DFT results

F4HgRb2 (P4/mmm, tetragonal)
functional: r2SCAN
net magnetic moment per formula unit: 0.00 μB

CdCr2O10P2 (Fddd, orthorhombic)
functional: r2SCAN
remark: another spin order may be lower
net moment: 4.00 μB/formula unit